DFT results

- Zr₂CO in R3̄m: r2SCAN unit cell volume (hexagonal axes, 12 atoms) 151.9 Å³
- Ge₂InBiTe₅ in P3̄m1: LDA unit cell volume (Z = 2) 519.2 Å³
- Ba₂LaRuO₆ in R3̄: SevenNet-0 (machine-learned potential) (remark: not the ground state) unit cell volume (hexagonal axes) 484.1 Å³, number of formula units Z 3, volume per atom 16.14 Å³
- CsAs3F10 in P21/m: r2SCAN volume of the conventional unit cell 515.5 Å³, number of formula units Z 2
- Ca₂Cd₂P₂Te in R3̄m: r²SCAN+rVV10 cell volume V (hexagonal axes, Z = 3) 519.5 Å³
- RbMgAuS₂ in Cmme: HSEsol unit cell volume (20 atoms) 503.6 Å³
- Ti₄₇WIn₁₆ in Cm: r2SCAN unit cell volume 2337 Å³, number of atoms in the cell 128
- Y₄AlGaSi₄ in C2/m: r²SCAN+D3(BJ) cell volume V (20 atoms) 401.7 Å³
- V2Pd3 in I4/mmm: PET-MAD-S 1.6 (machine-learned potential) cell volume 141.6 Å³, number of atoms in the cell 10
- InGaAl₂AsPSb₂ in P1: HSE06 unit-cell volume 212.4 Å³, number of formula units Z 1
- Ca₂SiO₃(OH)₂ in Pbca: r2SCAN cell volume 921.6 Å³, number of formula units Z 8
- B2 CoGa in Pm3̄m: PBEsol unit cell volume (2 atoms) 22.93 Å³